Simulation summary

* GeSiC₂ in P4̄m2, under biaxial strain of +2% in the (100) plane, other dimensions fixed: DFT (PBE) strain energy Es 13.70 meV/atom, average in-plane normal stress (+ tensile, − compressive) 9.297 GPa
* ZrVC2 in R3m, on the lattice of ZrSiC2: r2SCAN meta-GGA mean density of states in a window of roughly ±0.2 eV centred on EF 0.538 states/eV per atom, mean carrier speed at the Fermi energy 2.981 10⁵ m/s
* Ti2TcB2 in Immm: r2SCAN meta-GGA crystallographic density Dx 6.32 g/cm^3, decomposition energy ΔEd (compound minus competing phases) 119 meV/atom, E_coh per atom 6.40 eV per atom, electronic density of states at the Fermi level N(EF) 0.48 per eV per atom
* YNiSi in P6̄m2: DFT (PBEsol) ΔHf -0.83 eV per atom